Computed values

Task: estimate the DFT-r2SCAN result for FrKH₄ (No. 1).
Answer: effective mass of holes at 14° to the bc-plane normal 1.4 m_0, hole eff. mass (16° from c) 2.4 m_0 and effective mass of holes at 6° to the b-axis 3.4 m_0

Task: estimate the DFT-r2SCAN result for Rb₃(SeO₄)₂ (No. 5).
Answer: effective hole mass 13° away from the [101̄] direction 9.9 m_0 and effective hole mass 5° away from the [101] direction 23 m_0